DFT results

According to DFT (r2SCAN), Rb2Zn3RuF12 in R-3m has a unit-cell volume (hexagonal axes) of 853.7 Å³ and a number of atoms in the cell of 54.
At the DFT (LDA) level, tetragonal scheelite VBiO$_{4}$ in I4$_{1}$/a shows a unit-cell volume (Z = 4) of 294.3 Å³.
According to r2SCAN+D3(BJ), Li2InGaSe4 in I-4 has a unit-cell volume of 388.3 Å³ and a number of formula units Z of 2.
According to SevenNet-l3i5 (machine-learned potential), W2Ir3Co3 in P-6m2 has a unit-cell volume (Z = 1) of 108.3 Å³ and a volume per atom of 13.54 Å³.